Crystal  Method  Remark  Electron barrier height [eV]  Hole barrier height [eV]
film of PdH on Ge(100)  r2SCAN with HSE06 band edges  this method failed its lab check  0.60  0.05